{"compound": "Si (silicon)", "space_group": "Cmcm", "method": "LDA", "cell volume [Å³]": 156.5, "number of atoms in the cell": 8, "volume per atom [Å³]": 19.56}
{"compound": "SnSi7C8", "space_group": "R3m", "method": "SevenNet-0+D3(BJ) (machine-learned potential)", "cell volume V (hexagonal axes) [Å³]": 526.4, "number of atoms in the cell": 48, "volume per atom [Å³]": 10.97}
{"compound": "Bi13Te12Se4Cl8", "space_group": "R-3m", "method": "rev-vdW-DF2", "unit cell volume (hexagonal axes) [Å³]": 3611, "number of atoms in the cell": 111}
{"compound": "BaPbHfSnO6", "space_group": "I-4", "method": "SevenNet-0 (machine-learned potential)", "unit cell volume (20 atoms) [Å³]": 288.0}
{"compound": "AgAuCu2In8", "space_group": "I4/mmm", "method": "GGA-PBEsol", "unit cell volume (24 atoms) [Å³]": 525.0}
{"compound": "Rh2Mg2Sn", "space_group": "P-3m1", "method": "PET-OMAD-S (machine-learned potential)", "unit cell volume (5 atoms) [Å³]": 90.89}
{"compound": "NaNiGeO4", "space_group": "P212121", "method": "PBE+U", "conventional cell volume (28 atoms) [Å³]": 421.1, "volume per atom [Å³]": 15.04}
{"compound": "Zr2Ru", "space_group": "P-3m1", "method": "PET-MAD-S 1.6 (machine-learned potential)", "conventional cell volume (Z = 2) [Å³]": 113.2}
{"compound": "ZrTi2TaGe2", "space_group": "P4mm", "method": "GGA-PBEsol", "unit-cell volume (Z = 1) [Å³]": 99.99, "volume per atom [Å³]": 16.67}
{"compound": "PdTiNi2Ge2", "space_group": "P-6m2", "method": "HSE06", "volume of the conventional unit cell (6 atoms) [Å³]": 82.33, "volume per atom [Å³]": 13.72}
{"compound": "TaSn3S8", "space_group": "P-3m1", "method": "rev-vdW-DF2", "volume of the conventional unit cell (Z = 1) [Å³]": 265.1}
{"compound": "Co2HfGe", "space_group": "Cmcm", "method": "r²SCAN", "unit cell volume [Å³]": 226.7, "number of atoms in the cell": 16}